Computed values

1. orthorhombic SrRhCu [No. 74]: DFT-r2SCAN reflectance (450 nm) 52 %, reflectance (550 nm) 58 %, reflectance (633 nm) 58 %, reflectance (650 nm) 58 %
2. Nb14RuPt [Cmmm]: DFT-r2SCAN reflectance (450 nm) 58 %, reflectance (550 nm) 64 %, reflectance (633 nm) 67 %, reflectance (650 nm) 67 %